First-principles data

Q: What does HSE06 hybrid DFT give for cubic ThPtPb [F4̄3m]?
A: The computed band gap is 0.5 eV.

Q: What does r2SCAN+rVV10 give for monoclinic NaCuBe₂O₄ [C2/m]?
A: The computed band gap is 1.0 eV.

Task: estimate the r2SCAN+U result for VP2O7 [P1].
Answer: computed band gap 1.7 eV

Q: What does GW (G0W0@r2SCAN) give for orthorhombic Si₂O₃S [Ima2] (start: r²SCAN)?
A: The computed band gap is 7.8 eV.

Q: What does HSEsol give for orthorhombic Cs₂AgCuBr₆ [Cmmm]?
A: The computed band gap is 0.0 eV.

Q: What does HSE06@PBE give for rhombohedral NaN₃ (-1.6% (0001) biaxial strain)?
A: The computed band gap is 5.2 eV.

Q: What does HSE06 hybrid DFT give for monoclinic LuHfTaO₆ [Cm]?
A: The computed band gap is 5.0 eV.

Task: estimate the HSE06@PBE result for tetragonal Cs₂ClF [P4/mmm].
Answer: computed band gap 6.4 eV

Task: estimate the HSE06 hybrid DFT result for tetragonal ordered AlP₀.₅Sb₀.₅ [P4̄m2] (+2.4% uniaxial deformation along [100]).
Answer: computed band gap 1.1 eV

Q: What does r2SCAN+rVV10 give for triclinic KB₂F₇ [P1]?
A: The computed band gap is 9.2 eV.

Q: What does HSE06 with spin-orbit coupling give for cubic Zn₃As₂ [Pn3̄m]?
A: The computed band gap is 0.0 eV.
In experiments on Zn3As2 (tetragonal), the band gap is 0.93 eV (300 K).

Task: estimate the r2SCAN+rVV10 result for triclinic Tl₂Mo₂O₇ [P1̄].
Answer: computed band gap 2.7 eV